## ZnMoTeO6 (space group P21212), F atom occupying an O lattice site, growth environment most conducive to this defect, lattice site 4c (0.22, 0.67, 0.11)
r²SCAN+rVV10 with HSE06 band edges results
defect formation enthalpy with the Fermi energy at midgap: 0.21 eV

## ZnSnF6 (space group R-3), interstitial F, in the growth limit that most favours this defect
r²SCAN with HSE06 band edges results
defect formation enthalpy with the Fermi energy at midgap: 1.54 eV

## CaAgBi (space group P63mc), O atom occupying a Bi lattice site, in the growth limit that most favours this defect
r²SCAN+rVV10 with HSE06 band edges results
remark: further charges may be stable
defect formation enthalpy with the Fermi energy at midgap: 2.76 eV

## MgHgTe2 (space group I-42d), Li on Hg's site, in the growth that favours it most
r²SCAN+rVV10 with HSE06 band edges results
remark: further charges may be stable
defect formation enthalpy with the Fermi energy at midgap: 0.25 eV

## Cu2GeSe3 (space group Cc), Ge antisite on the Cu site, Wyckoff 4a (0.01, 0.25, 0.5), at the chemical potential limit that most favors the defect
r²SCAN with HSE06 band edges results
remark: further charges may be stable
defect formation enthalpy with the Fermi energy at midgap: 1.25 eV

## Sr2O(CN2) (space group R-3m), N vacancy, in the growth limit that most favours this defect
r²SCAN with HSE06 band edges results
remark: further charges may be stable
defect formation enthalpy with the Fermi energy at midgap: 0.16 eV

## NaNdTiO4 (space group P4/nmm), Zr atom occupying a Nd lattice site, in the growth limit that most favours this defect
r²SCAN with HSE06 band edges results
remark: further charges may be stable; The perfect crystal gains by a distortion that a defect or a carrier set off in another calculation, so it is probably unstable at 0 K, and these numbers are for the undistorted form
defect formation enthalpy with the Fermi energy at midgap: -0.83 eV

## Cd4Te2SeS (space group I-42m), S vacancy, in the growth that favours it most
r²SCAN+rVV10 with HSE06 band edges results
remark: further charges may be stable
defect formation enthalpy with the Fermi energy at midgap: 1.06 eV

## ordered Ga0.125Al0.875N (space group Cm), H interstitial, in the growth limit that most favours this defect
r²SCAN with HSE06 band edges results
defect formation enthalpy with the Fermi energy at midgap: 2.44 eV

## In6Se7 (space group P21/m), O on Se's site, site 2e at 0.16 0.25 0.49, in the growth that favours it most
r²SCAN+rVV10 with HSE06 band edges results
defect formation enthalpy with the Fermi energy at midgap: 0.96 eV

## ordered SrSe0.75S0.25 (space group P4/mmm), Se vacancy, growth environment most conducive to this defect, lattice site 1c (0.5, 0.5, 0)
r²SCAN+rVV10 with HSE06 band edges results
remark: further charges may be stable
defect formation enthalpy with the Fermi energy at midgap: -0.59 eV

## zinc-blende GaAs (space group F-43m), Co atom occupying a Ga lattice site, in the growth limit that most favours this defect
r²SCAN with HSE06 band edges results
remark: further charges may be stable
defect formation enthalpy with the Fermi energy at midgap: 0.78 eV

## NbRuSb half-Heusler, Te atom occupying a Sb lattice site, in the growth limit that most favours this defect
r²SCAN with HSE06 band edges results
remark: further charges may be stable
defect formation enthalpy with the Fermi energy at midgap: -0.24 eV

## RbIn5S8 (space group C2/m), Ba atom occupying a Rb lattice site, in the growth limit that most favours this defect
r²SCAN with HSE06 band edges results
defect formation enthalpy with the Fermi energy at midgap: -0.02 eV

## Zn2SeS (space group P3m1), S on Zn's site, site 1b at 1/3 2/3 0.48, in the growth that favours it most
r²SCAN with HSE06 band edges results
remark: further charges may be stable
defect formation enthalpy with the Fermi energy at midgap: 2.32 eV

## ordered CdTe0.5Se0.5 (space group P-4m2), Se antisite on the Te site, in the growth limit that most favours this defect
r²SCAN+rVV10 with HSE06 band edges results
defect formation enthalpy with the Fermi energy at midgap: -0.04 eV

## MgAl2TiO6 (space group R3), Mg vacancy, in the growth that favours it most
r²SCAN with HSE06 band edges results
defect formation enthalpy with the Fermi energy at midgap: 1.83 eV

## marcasite-type RuSb2 (space group Pnnm), C on Sb's site, in the growth that favours it most
r²SCAN with HSE06 band edges results
remark: further charges may be stable
defect formation enthalpy with the Fermi energy at midgap: 3.17 eV

## diamond cubic Si, substitutional Ru atom, in the growth limit that most favours this defect
r²SCAN with HSE06 band edges results
remark: further charges may be stable
defect formation enthalpy with the Fermi energy at midgap: 2.64 eV

## Zn3BeTe4 (space group I-42m), Be vacancy, in the growth limit that most favours this defect
r²SCAN+rVV10 with HSE06 band edges results
defect formation enthalpy with the Fermi energy at midgap: -0.19 eV

## CdGaAsS (space group R3m), H interstitial, in the growth limit that most favours this defect
r²SCAN with HSE06 band edges results
defect formation enthalpy with the Fermi energy at midgap: 1.49 eV

## Li4Ca(BO3)2 (space group Pnnm), Ca vacancy, in the growth that favours it most
r²SCAN with HSE06 band edges results
remark: further charges may be stable
defect formation enthalpy with the Fermi energy at midgap: 1.00 eV

## hexagonal perovskite Ba5Ta4O15, O vacancy, Wyckoff position 6i (0.16, 0.84, 0.39), at the chemical potential limit that most favours the defect
r²SCAN with HSE06 band edges results
remark: further charges may be stable
defect formation enthalpy with the Fermi energy at midgap: -2.00 eV

## 2H-WTe2, O atom occupying a Te lattice site, in the growth limit that most favours this defect
r²SCAN+rVV10 with HSE06 band edges results
defect formation enthalpy with the Fermi energy at midgap: 1.25 eV

## Ag2GaBSe4 (space group I-4), Si on B's site, in the growth that favours it most
r²SCAN with HSE06 band edges results
remark: further charges may be stable
defect formation enthalpy with the Fermi energy at midgap: 1.01 eV

## PrHo3S6 (space group P21/m), N atom occupying a S lattice site, 2e site at (0.39, 0.25, 0.56), most favorable growth conditions for the defect
r²SCAN with HSE06 band edges results
remark: further charges may be stable
defect formation enthalpy with the Fermi energy at midgap: 1.48 eV

## BiInSe3 (space group R3m), Se antisite on the In site, in the growth limit that most favours this defect
r²SCAN+rVV10 with HSE06 band edges results
defect formation enthalpy with the Fermi energy at midgap: 0.94 eV

## zinc-blende InAs (space group F-43m), In on As's site, in the growth that favours it most
r²SCAN+rVV10 with HSE06 band edges results
defect formation enthalpy with the Fermi energy at midgap: 1.67 eV

## SrCa2O3 (space group P-3m1), Li atom occupying a Sr lattice site, in the growth limit that most favours this defect
r²SCAN with HSE06 band edges results
remark: further charges may be stable
defect formation enthalpy with the Fermi energy at midgap: -0.23 eV

## Pa3Rh3Sb4 (space group I-43d), As atom occupying a Sb lattice site, in the growth limit that most favours this defect
r²SCAN with HSE06 band edges results
defect formation enthalpy with the Fermi energy at midgap: 0.17 eV

## GaAlSb2 (space group P-4m2), interstitial H, in the growth that favours it most
r²SCAN+rVV10 with HSE06 band edges results
defect formation enthalpy with the Fermi energy at midgap: 1.79 eV

## Cu2CdSiTeSe3 (space group Cm), N atom occupying a Te lattice site, in the growth limit that most favours this defect
r²SCAN with HSE06 band edges results
defect formation enthalpy with the Fermi energy at midgap: 2.86 eV